According to r2SCAN+U+rVV10, MnTlNaCl4 [P2_1/m] has a hole effective mass along [010] of 1.4 m₀, a m_h at 5° to [001] of 3.1 m₀ and a hole effective mass at 5° from the a* axis of 7.1 m₀.

According to r²SCAN, the Ag2O (100) surface [Ibam] has a specific surface energy of 0.68 J m-2.